{"compound": "YMg11Pt", "space_group": "C2/m", "method": "DFT-r2SCAN", "hull distance [meV atom⁻¹]": 36, "atomization energy per atom [eV/atom]": 2.40, "DOS(EF) [per eV per atom]": 0.49, "bare Sommerfeld coefficient [mJ/(mol K²)]": 15.1, "crystal density [g cm⁻³]": 3.21, "SOC-corrected formation energy [eV/atom]": -0.196}